DFT results

[DFT-r2SCAN] Mg₂In₃Ga₄ (space group #2): cell volume per atom = 22 Å^3/atom
[DFT-r2SCAN] Dy₂PdGeO₆ (space group #74): cell volume per atom = 12 Å^3/atom
[r²SCAN+rVV10] FrBeCl₃ (space group #12): cell volume per atom = 29 Å^3/atom
[DFT-r2SCAN] La₂Zn₃Al₅ (space group #72): cell volume per atom = 20 Å^3/atom